Simulation summary

Calculations on monoclinic BaSn2O3 [#15] with r2SCAN yield an elastic stiffness C11 of 77.0 GPa, an elastic stiffness C12 of 27.4 GPa, an elastic stiffness C13 of 20.1 GPa, an elastic stiffness C22 of 72.7 GPa, an elastic stiffness C23 of 40.0 GPa and an elastic stiffness C33 of 75.6 GPa.
With HSE06, we obtain for orthorhombic YVIr2Sb2 [#31] a ρ of 10.39 g/cc, an average nearest-neighbor distance of 2.554 angstrom, an a-axis length of 4.446 angstrom, a b-axis lattice constant of 8.827 angstrom, a c-axis lattice parameter of 6.256 angstrom and a V-site bond length averaged over the 4 nearest neighbours of 2.572 angstrom.
Calculations on p-type carriers in monoclinic C6H6AgBF4N4 [#7] with r²SCAN + SOC yield a Seebeck coefficient S at room temperature and doping concentration 1e+18 cm⁻³ of 623 μV/K, a Seebeck coefficient S at room temperature and doping concentration 1e+19 cm⁻³ of 425 μV/K, a Seebeck coefficient S at room temperature and doping concentration 1e+20 cm⁻³ of 228 μV/K and a Seebeck coefficient S at room temperature and doping concentration 1e+21 cm⁻³ of 50 μV/K.
With r2SCAN, we obtain for tetragonal PdPt7Bi2As2 [#139] a Pd-4d N(EF) per eV per Pd atom of 0.98, a Pt-5d N(EF) per eV per Pt atom of 0.45, a Bi-6s N(EF) per eV per Bi atom of 0.048, a Bi-6p N(EF) per eV per Bi atom of 0.44, an As-4s N(EF) per eV per As atom of 0.044 and an As-4p N(EF) per eV per As atom of 0.36.
With r2SCAN, we obtain for Hf3Zr2P2 [C2/m] (remark: metallic, and in good metals electrons carry most of the heat) a ratio of bulk modulus to shear modulus of 2.68, a longitudinal sound velocity of 4.41 km/s, a shear wave velocity of 2.20 km/s, an average acoustic velocity of 2.47 km/s, a Debye characteristic temperature of 275 K and a κL,min of 0.68 W/mK.
As measured, unstrained WO3 (monoclinic) has a band gap of 2.6 eV (approximate value). With r²SCAN0, we obtain for cubic tungsten trioxide (+1.5% shear, axes [110] and [001]) a calculated E_gap of 2.64 eV.
With HSE06, we obtain for an Al vacancy (V_Al) in trigonal Mg2Al2S5 [#164] (remark: further charges may be stable) a (+1/-1) level relative to the valence band maximum of 0.86 eV, a (+1/-1) level's depth below the conduction band minimum of 2.07 eV, a (-1/-3) level relative to the valence band maximum of 1.52 eV and a (-1/-3) level's depth below the conduction band minimum of 1.42 eV.
Calculations on orthorhombic magnesium diselenite (MgSe2O5) [#60] with r²SCAN with HSE06 band edges yield a p-type doping limit above the VBM of 0.73 eV and an EC − EF at the n-type dopability limit of 1.47 eV.
With HSE06, we obtain for CdAlBiTe [R3m] a calculated E_gap of 0.65 eV.
Calculations on orthorhombic vanadium pentoxide (V2O5) [#62] with r²SCAN+rVV10 yield an average partial charge on vanadium by Bader partitioning of 2.28 e and an average partial charge on oxygen by Bader partitioning of -0.91 e.
Calculations on F on the O site (F_O) in orthorhombic indium oxide (In2O3) [#60] (4c position, (x, y, z) = (0, 0.96, 0.25)) with r²SCAN with HSE06 band edges (remark: Its formation energy is below zero at every Fermi level, so either the crystal takes up this defect in bulk, or a competing phase that would limit it isn't listed) yield a (+1/0) level relative to the valence band maximum of 2.46 eV and a (+1/0) level's depth below the conduction band minimum of 0.01 eV.
Calculations on Rb2BaBi2O7 [I4/mmm] with r2SCAN yield a Ba-5d N(EF) per eV per Ba atom of 0.008, a Bi-6s N(EF) per eV per Bi atom of 0.013, a Bi-6p N(EF) per eV per Bi atom of 0.005 and an O-2p N(EF) per eV per O atom of 0.31.
Calculations on rhombohedral BiScCr2O6 [#146] with r²SCAN+U yield an elastic stiffness C15 of 1.7 GPa.
Calculations on trigonal Cs2PdPoO6 [#164] with r²SCAN shifted to the HSE06 gap yield a photon energy at which the direct absorption coefficient reaches 1 μm⁻¹ of 3.66 eV, a calculated blueshift of the absorption onset from the bandgap of 0.30 eV, a photon energy at which the direct absorption coefficient reaches 10 μm⁻¹ of 4.04 eV, a direct-transition absorption coefficient α(589 nm) of 0.00 per μm and a maximum theoretical PV efficiency for a 0.5-micrometer-thick absorber (direct absorption only) of 0.7 %.
Calculations on trigonal CrRu11AlGe11 [#143] with HSE06 yield a calculated E_gap of 0.35 eV.
With r2SCAN, we obtain for orthorhombic Hf4AgN2 [#63] an average Bader volume of Hf of 14.5 Å^3, an average Bader volume of Ag of 24.5 Å^3 and an average Bader volume of N of 12.6 Å^3.